Compound	Symmetry	Case	Theory	Remark	Result
TiZr2S3Se3	P3m1, no. 156	-	rVV10	-	lowest ω_opt(Γ) (< 0 if imaginary) -76.27 1/cm
Zn0.1875Mg0.8125Se0.8125Te0.1875/In0.4375Al0.25Ga0.3125As0.25P0.125Sb0.625 grown on GaSb(110)	-	-	HSE06 with spin–orbit coupling	this method failed a lab check: barrier for electrons	electron barrier from Zn0.1875Mg0.8125Se0.8125Te0.1875 into In0.4375Al0.25Ga0.3125As0.25P0.125Sb0.625 -0.287 eV
TiTaS6	P-1, no. 2	-	DFT (r2SCAN)	-	maximum local magnetic moment 0.36 μ_B; magnetization 0.00 T; energetic preference for ferromagnetism over the lowest-lying alternative ordering -27 meV per magnetic atom
Mg2B24C	P-4n2, no. 118	H_i defect	hybrid DFT (HSE06)	-	charge-state transition level (+1/0) referenced to the VBM 2.35 eV; charge-state transition level (+1/0) under the CBM 1.04 eV; charge-state transition level (0/-1) referenced to the VBM 2.72 eV; charge-state transition level (0/-1) under the CBM 0.67 eV
SrCaTe2	R-3m	-	DD-RSH-CAM	-	computed lowest direct bandgap 3.659 eV
KNd(SO4)2·H2O	P21/c, no. 14	K_i defect	r²SCAN with HSE06 band edges	further charges may be stable	ZPL energy for hole capture by the 0 charge state 5.25 eV; structural relaxation energy after a defect of charge 0 captures a hole 3.82 eV; average vibrational quantum for hole capture by a center of charge 0 62 meV; peak photon energy emitted if hole capture by the 0 charge state is radiative 1.43 eV; luminescence band width at 300 K for capture of a hole by the defect with charge 0 1.25 eV
AgMg2AlS4	I-42m, no. 121	(101) facet	r²SCAN+rVV10	-	surface χ (semilocal DFT) 3.24 eV; surface ionization potential (semilocal DFT) 6.17 eV
BaZnCl4	Pnna	-	r²SCAN+rVV10	-	one-dimensional rms displacement of Ba atoms at 298 K 0.134 angstrom; one-dimensional rms displacement of Zn atoms at 298 K 0.152 angstrom; one-dimensional rms displacement of Cl atoms at 298 K 0.168 angstrom
diamond cubic Si	Fd-3m	Au on Si's site next to Te on Si's site	hybrid DFT (HSE06)	at or just beyond a band edge in HSE06	charge-state transition level (+2/+1) referenced to the VBM 0.00 eV; charge-state transition level (+2/+1) under the CBM 1.14 eV
FePt2Sn4	R-3m, no. 166	-	DFT (r2SCAN)	-	largest spin magnetic moment in an atom-centered sphere 2.87 μ_B
SrRu2P2	I4/mmm, no. 139	-	SOGGA	-	mean atomic volume 17.5 Å³ per atom
Sc4Ir3	R-3m, no. 166	-	DFT (r2SCAN)	-	DOS near EF (about ±0.2 eV) 0.580 states/eV per atom; G_Hill 52.90 GPa; modulus of elasticity (Hill average) 140.6 GPa; C11 208.5 GPa; C12 102.8 GPa; C13 107.1 GPa
Sc6InBi	P4/mmm	-	DFT (r2SCAN)	-	mean ε2 over 800–2500 nm (interband only, no Drude term) 29
YVO4	I41/amd	-	DFT (r2SCAN)	-	EFG Vzz (O) 1.96 ×10²¹ V/m²; oxygen electric field gradient (EFG) asymmetry parameter 0.75; absolute value of the nuclear quadrupole coupling constant of oxygen 1.21 MHz; position of the highest-frequency peak in the oxygen NQR spectrum 0.335 MHz
Ca3ZnO4	P4/mmm, no. 123	-	DFT (r2SCAN)	-	formation energy from the elements -2.74 eV atom⁻¹
La21.8Hf15.2O63 glass	-	-	DFT (r2SCAN)	a learned potential made the glass	static dielectric constant ε0 23.376
sinoite (disilicon dinitride oxide)	-	P_Si–P_Si complex	hybrid DFT (HSE06)	some electrons of P_Si–P_Si(-4) may be the host's own; P_Si–P_Si(-4) may not be converged	total magnetisation (charge state -4) 0 μ_B
Zr6MoIn5	P2/m, no. 10	-	DFT (r2SCAN)	-	mean ε2 over 800–2500 nm (interband only, no Drude term) 38
celsian (barium aluminosilicate)	-	-	DFT (r2SCAN)	-	elastic constant C11 154 GPa; elastic constant C12 43.9 GPa; elastic constant C13 71.3 GPa; elastic constant C22 189 GPa; elastic constant C23 60.9 GPa; elastic constant C33 125 GPa
TiTaNb2	F-43m	-	r²SCAN+SOC	-	formation energy from the elements 0.05 eV atom⁻¹
La3Zn2Al3	Cmcm, no. 63	-	DFT (r2SCAN)	-	σ_abs/V for a small spherical nanoparticle in water at λ = 400–700 nm 15 μm²/μm³; σ_abs/V for a small spherical nanoparticle in water at λ = 700–1350 nm 4.4 μm²/μm³
Sc2SbTe3	P21/m, no. 11	-	r²SCAN+rVV10	-	crystal density 5.46 g/cc; E_compound − E_competing phases 20 meV/atom; crystal binding energy relative to isolated atoms 4.30 eV atom⁻¹; total density of states (TDOS) at EF 0.16 per eV per atom
MgHfN2	I41/amd, no. 141	(101) facet, MgN-terminated, with HfN beneath, from the bulk band edges	DFT (r2SCAN)	-	surface ionization potential 4.21 eV
CaNb2O4	Pbcm	-	DFT (r2SCAN)	-	average Ca vibrational frequency ωav 228 1/cm; average Nb vibrational frequency ωav 288 1/cm; average O vibrational frequency ωav 467 1/cm